r²SCAN+rVV10 gives Ca3Tl2Pb7H4 [P4/mmm] a formation energy of -0.3 eV per atom. r²SCAN+rVV10 gives BeAs [F$\bar{4}$3m, No. 216] a formation energy of 0.1 eV per atom.